EAM (force field) predicts that nickel trialuminide (#47) (-1.6% biaxial strain in the (001) plane) has a strain energy per atom of 2.789 meV atom⁻¹ and an avg. in-plane stress (+ = tension) of -1.951 GPa.
r²SCAN predicts that ZnPt8Pd2 (#12) has an absorption cross section per unit volume of a small sphere in water from 400 to 700 nm of 12 μm²/μm³ and an absorption cross section per unit volume of a small sphere in water from 700 to 1350 nm of 2.2 μm²/μm³.
r²SCAN gives PtPdTa (#40) (remark: metallic, and in good metals electrons carry most of the heat) a bulk modulus divided by modulus of rigidity of 3.20, a longitudinal elastic wave velocity (v_l) of 4.52 km/s, a sound velocity v_T (shear mode) of 2.12 km/s, a Debye-averaged speed of sound of 2.39 km/s, a θ_D of 283 K and a lower limit of lattice thermal conductivity of 0.77 W/m-K.
r²SCAN predicts that Cu2MgLa (#194) has an energy above the hull (EAH) of 29 meV atom⁻¹, a cohesive energy (E_coh) of 3.51 eV atom⁻¹ and a crystal density of 5.78 g/cm^3.
evGW0@PBEsol predicts that strontium sulphide (#160) has a calculated minimum vertical band gap of 4.453 eV. As measured, SrS (NaCl type, Fm-3m) has a smallest direct gap of 4.83 eV (single crystal, 2 K, direct gap at X point).
HSE gives the complex formed by substitutional zirconium on the silicon site and substitutional fluorine on the oxygen site in α-quartz silicon dioxide (#154) an E_b (F_O^{+} + Zr_Si^{0} ⇌ (F_O-Zr_Si)^{+}, positive means attraction) of 1.06 eV and an E_b (F_O^{-} + Zr_Si^{0} ⇌ (F_O-Zr_Si)^{-}, positive means attraction) of 0.91 eV.
r²SCAN predicts that Rh4Y5Si10 (#127) has a number of electrons in occupied 4d states per Y atom of 2.2, a centroid of the occupied Y 4d PDOS (E_F = 0) of -2.81 eV, a number of electrons in occupied 4d states per Rh atom of 8.4, a centroid of the occupied Rh 4d PDOS (E_F = 0) of -3.34 eV, a number of electrons in occupied 3p states per Si atom of 2.8 and a centroid of the occupied Si 3p PDOS (E_F = 0) of -3.27 eV.
r2SCAN+rVV10 predicts that TcPoF6 (#12) has a b-axis electron effective mass of 3.1 m_0 and a m_e* at 15° from a of 20 m_0.